{"formula": "CO2", "sg": "Pbcn", "xc": "r2SCAN+D3(BJ)", "remark": "doubtful: two programs disagree under rVV10", "unit cell volume [Å³]": 171.2, "number of formula units Z": 4, "volume per atom [Å³]": 14.27}
{"formula": "Co₂IrRu₃Nb₂", "sg": "Pmm2", "xc": "BEEF-vdW", "volume of the conventional unit cell [Å³]": 112.5, "number of atoms in the cell": 8}